Simulation summary

Sr2CuRhO6 (space group I4/m); DFT-r2SCAN; position of the reflectivity dip 460 nm; reflectance at the dip 13 %
Sc₅Ni₂ (space group Ibam); DFT-r2SCAN; position of the reflectivity dip 520 nm; reflectance at the dip 47 %
Hf2MoAg (space group P4/mmm); DFT-r2SCAN; position of the reflectivity dip 510 nm; reflectance at the dip 41 %
Mg₃Ir₃Cu₂B (space group P-62m); DFT-r2SCAN; position of the reflectivity dip 470 nm; reflectance at the dip 46 %
PrPdSb₂ (space group P4/nmm); r²SCAN+rVV10; position of the reflectivity dip 530 nm; reflectance at the dip 41 %
CaRhAsF (space group P4/nmm); DFT-r2SCAN; position of the reflectivity dip 410 nm; reflectance at the dip 27 %
La₂IrPdAs₂O₂ (space group P-4m2); DFT-r2SCAN; position of the reflectivity dip 720 nm; reflectance at the dip 11 %
HfPdPtCu (space group I-4m2); DFT-r2SCAN; position of the reflectivity dip 560 nm; reflectance at the dip 49 %
skutterudite LaPt₄Ge₁₂; DFT-r2SCAN; position of the reflectivity dip 690 nm; reflectance at the dip 43 %
YIrB₄ (space group Pbam); DFT-r2SCAN; position of the reflectivity dip 670 nm; reflectance at the dip 37 %
Y₅CuAu₄ (space group P4/mmm); DFT-r2SCAN; position of the reflectivity dip 410 nm; reflectance at the dip 30 %
V₃Mo (space group Fm-3m); DFT-r2SCAN; position of the reflectivity dip 420 nm; reflectance at the dip 53 %
Ca₅YAg₆ (space group Cmmm); DFT-r2SCAN; position of the reflectivity dip 670 nm; reflectance at the dip 53 %
La2ZnGe3 (space group Pmm2); DFT-r2SCAN; position of the reflectivity dip 480 nm; reflectance at the dip 43 %
Ni2IrSn4 (space group C2/m); DFT-r2SCAN; position of the reflectivity dip 450 nm; reflectance at the dip 46 %
Ba2AuIn2 (space group C2/m); DFT-r2SCAN; position of the reflectivity dip 560 nm; reflectance at the dip 42 %
Sr₂Zn₇In (space group P-4m2); DFT-r2SCAN; position of the reflectivity dip 650 nm; reflectance at the dip 67 %
MgNi₂Ga₂ (space group P4/mbm); DFT-r2SCAN; position of the reflectivity dip 390 nm; reflectance at the dip 40 %
Y4ZnTe3 (space group Cmmm); r²SCAN+rVV10; position of the reflectivity dip 500 nm; reflectance at the dip 26 %
Li₂ZnGa (space group F-43m); DFT-r2SCAN; position of the reflectivity dip 520 nm; reflectance at the dip 5 %
Eu₃Rh₄Al₁₂ (space group P6₃/mmc); DFT-r2SCAN; position of the reflectivity dip 620 nm; reflectance at the dip 45 %
CaAgAu2Al2 (space group P-3m1); DFT-r2SCAN; position of the reflectivity dip 400 nm; reflectance at the dip 49 %
AgGaSe2 (space group Pmn21); r²SCAN+rVV10; position of the reflectivity dip 440 nm; reflectance at the dip 25 %
Ba₂Rh₃AgBi₄ (space group P-4m2); r²SCAN+rVV10; position of the reflectivity dip 480 nm; reflectance at the dip 29 %
Sc₆Rh₅In (space group Immm); DFT-r2SCAN; position of the reflectivity dip 490 nm; reflectance at the dip 29 %
ZrIrPt₂ (space group P4/mmm); DFT-r2SCAN; position of the reflectivity dip 600 nm; reflectance at the dip 49 %